Within DFT-r2SCAN, the (110) surface of PdAg2P2O7 (C2/c) (top layer O (out of 3 O), then O, AgP, O, 2 O (out of 3 O) and P) is found to have a displacement of surface oxygen atoms away from the middle of the slab of -0.24 Å.